Simulation summary

Compound & Symmetry & Functional & Result \\
\hline
Nb2Mo4Si5 & Ibam & DFT-r2SCAN & conventional cell volume (Z = 4) 641.5 Å³ \\
Cu$_3$AsSe$_4$ & P$\bar{4}$3m & DFT-r2SCAN & conventional cell volume (8 atoms) 171.6 Å³ \\
Hf$_2$TaS$_5$Te & Cm & rev-vdW-DF2 & conventional cell volume 405.6 Å³; number of atoms in the cell 18; volume per atom 22.53 Å³ \\
TaVO$_5$ & I4mm & DFT-PBE & volume of the unit cell 240.7 Å³; number of formula units Z 2 \\
Sr$_2$NiO$_3$F & P4/nmm & DFT-HSE06 & unit cell volume 185.3 Å³; number of formula units Z 2; volume per atom 13.24 Å³ \\
RuMoCN & Amm2 & PET-OMat-S (machine-learned potential) & volume of the unit cell (Z = 4) 163.1 Å³; volume per atom 10.20 Å³ \\
Zn$_2$AlO$_2$N & Cc & DFT-r2SCAN & unit-cell volume (Z = 4) 269.5 Å³ \\
HfTiSi$_2$ & P2$_1$/m & DFT-PBE & volume of the conventional unit cell 128.9 Å³; number of formula units Z 2; volume per atom 16.12 Å³ \\
Hg$_6$ZnS$_2$Se$_5$ & R3m & DFT-HSE06 & volume of the conventional unit cell (hexagonal axes, Z = 3) 1156 Å³ \\
TaNb$_3$Ru$_4$ & I4/mmm & DFT-PBEsol & unit cell volume 247.1 Å³; number of formula units Z 2 \\
indium gallium zinc oxide & R3m & DFT-r2SCAN & unit cell volume (hexagonal axes) 244.9 Å³; number of atoms in the cell 21 \\
CuPb$_2$As$_3$ & Cc & HISS & unit cell volume (Z = 4) 643.9 Å³ \\
Sr$_2$FeSb$_2$O$_8$ & C2/m & PBE+U & unit cell volume 468.5 Å³; number of atoms in the cell 26 \\
K$_2$ReOF$_4$ & P4/mmm & DFT-r2SCAN & cell volume (8 atoms) 136.9 Å³; volume per atom 17.11 Å³ \\
TaSn$_3$S$_5$Se$_3$ & Pm & r2SCAN+rVV10 & conventional cell volume 287.8 Å³; number of formula units Z 1; volume per atom 23.98 Å³ \\
Mg$_2$CuAlSe$_4$ & I$\bar{4}$2m & DFT-r2SCAN & volume of the conventional unit cell 382.3 Å³; number of atoms in the cell 16; volume per atom 23.90 Å³ \\
RbNaPb$_2$P$_2$ & P3m1 & r2SCAN+SOC & volume of the unit cell 179.8 Å³; number of formula units Z 1; volume per atom 29.97 Å³ \\
Ca3Ga3Si2TaO14 & P321 & DFT-HSE06 & unit-cell volume (23 atoms) 286.0 Å³; volume per atom 12.43 Å³ \\
Sr$_3$Zn$_2$Ga$_4$ & C2/m & DFT-r2SCAN & cell volume V 459.7 Å³; number of formula units Z 2 \\
Ti$_6$PdSb$_2$ & P$\bar{6}$2m & DFT-PBEsol & unit cell volume 158.0 Å³; number of atoms in the cell 9 \\
In3Ga2AlP6 & Cm & DFT-PBE & unit cell volume (24 atoms) 564.9 Å³ \\
MgHf2N3 & Pnma & DFT-r2SCAN & conventional cell volume (Z = 4) 268.8 Å³ \\
ordered W$_{0.25}$Mo$_{0.75}$C & Pmm2 & DFT-PBE & unit cell volume (8 atoms) 83.62 Å³ \\
Ti2NdCsO6 & P4/mmm, no. 123 & DFT-PBE & cell volume V (10 atoms) 126.7 Å³; volume per atom 12.67 Å³ \\
NaAsS$_2$ & R$\bar{3}$m & mBEEF & conventional cell volume (hexagonal axes, Z = 3) 237.1 Å³ \\
Y$_3$Te$_2$S$_2$ & C2/m & OFR2 & volume of the conventional unit cell (14 atoms) 404.0 Å³ \\
SrZn$_2$Ge$_2$ & I4/mmm & optB88-vdW & volume of the unit cell 215.6 Å³; number of atoms in the cell 10 \\
Ba$_2$HfTiO$_6$ & Fm$\bar{3}$m & DFT-r2SCAN & unit cell volume 544.4 Å³; number of formula units Z 4; volume per atom 13.61 Å³ \\
V$_3$OsSi$_4$ & R3 & DFT-r2SCAN & unit cell volume (hexagonal axes, 24 atoms) 313.0 Å³ \\
Ba6Ni3N & P-3m1 & DFT-r2SCAN & conventional cell volume (Z = 1) 368.5 Å³ \\
Sr$_3$Bi$_2$V$_3$O$_{14}$ & P$\bar{1}$ & DFT-r2SCAN & volume of the unit cell (Z = 2) 642.4 Å³ \\
HC(NH2)2FeS2 & P-1 & r2SCAN+rVV10 & volume of the conventional unit cell (Z = 2) 268.6 Å³ \\